Crystal, Symmetry, Functional, Heat of formation [eV per atom]
NiCr2ZrO6, P-1, r2SCAN+U, -2.54